Calculated properties

melt-quenched amorphous GeO (atomic ratio Ge:O = 33.3:66.7), point defect Ga_Ge, site-to-site average; DFT (r2SCAN) (remark: the same calculation in HSE06 failed its lab check; a learned potential made the glass; only 2 of 6 sites gave a value); (-/2-) thermodynamic transition level above the valence band edge 5.01 eV
Sr2ZnMoO6 (space group I4/m), Al on Zn's site; hybrid DFT (HSE06) (remark: further charges may be stable); (+/0) thermodynamic transition level above the valence band edge 3.30 eV; (+/0) thermodynamic transition level below the conduction band edge 0.34 eV
Ba2ZnBi2 (space group Ibam), La on Ba's site; r2SCAN+rVV10 with HSE06 band edges; (+/0) thermodynamic transition level above the valence band edge 0.53 eV; (+/0) thermodynamic transition level below the conduction band edge 0.02 eV
YBiO3 (space group R3c), Fe on Y's site; hybrid DFT (HSE06) (remark: further charges may be stable); (-/2-) thermodynamic transition level above the valence band edge 3.75 eV; (-/2-) thermodynamic transition level below the conduction band edge 0.55 eV; (2-/3-) thermodynamic transition level above the valence band edge 3.90 eV; (2-/3-) thermodynamic transition level below the conduction band edge 0.40 eV
4H-SiC (space group P63mc), C on Si's site next to Cl on C's site; DFT (r2SCAN) (remark: C_Si–Cl_C can rearrange into a lower defect); (3+/2+) thermodynamic transition level above the valence band edge 0.53 eV; (2+/+) thermodynamic transition level above the valence band edge 1.59 eV; (+/0) thermodynamic transition level above the valence band edge 2.15 eV
AgCuCdGeSe₄ (space group I4̄), point defect N_Se; r2SCAN+rVV10 with HSE06 band edges; (0/-) thermodynamic transition level above the valence band edge 0.05 eV; (0/-) thermodynamic transition level below the conduction band edge 0.76 eV
BiIn₃S₄ (space group Cc), point defect In_Bi; DD-RSH-CAM; (2+/+) thermodynamic transition level above the valence band edge 1.22 eV; (2+/+) thermodynamic transition level below the conduction band edge 0.04 eV; (+/0) thermodynamic transition level above the valence band edge 1.25 eV; (+/0) thermodynamic transition level below the conduction band edge 0.01 eV
Sr₂GaAlSe₅ (space group Cmc2₁), point defect Li_Sr, Wyckoff site 4a, x = 0, y = 0.12, z = 0; hybrid DFT (HSE06) (remark: further charges may be stable); (+/0) thermodynamic transition level above the valence band edge 0.09 eV; (+/0) thermodynamic transition level below the conduction band edge 2.18 eV; (0/-) thermodynamic transition level above the valence band edge 0.30 eV; (0/-) thermodynamic transition level below the conduction band edge 1.96 eV
Ag₂HgSiS₄ (space group I4̄2m), point defect Hg_Ag; r2SCAN with HSE06 band edges; (+/0) thermodynamic transition level above the valence band edge 1.51 eV; (+/0) thermodynamic transition level below the conduction band edge 0.02 eV
amorphous Ta2O5, Re on Ta's site, mean over sites; hybrid DFT (HSE06) (remark: this method failed its lab check; a learned potential made the glass); (2+/+) thermodynamic transition level above the valence band edge 2.42 eV; (2+/+) thermodynamic transition level below the conduction band edge 2.46 eV; (+/0) thermodynamic transition level above the valence band edge 2.90 eV; (+/0) thermodynamic transition level below the conduction band edge 1.98 eV; (0/-) thermodynamic transition level above the valence band edge 3.58 eV; (0/-) thermodynamic transition level below the conduction band edge 1.30 eV
CsSnSe₃ (space group P1̄), point defect Hᵢ; r2SCAN+rVV10 with HSE06 band edges; (+/0) thermodynamic transition level above the valence band edge 1.81 eV; (+/0) thermodynamic transition level below the conduction band edge 0.08 eV
InGeO₃ (space group P3̄1m), point defect V_In; hybrid DFT (HSE06) (remark: further charges may be stable); (-/3-) thermodynamic transition level above the valence band edge 1.59 eV; (-/3-) thermodynamic transition level below the conduction band edge 1.15 eV